r2SCAN meta-GGA run on ThIrSb3 [Pbcm] finished: V/N = 25.1 Å^3/atom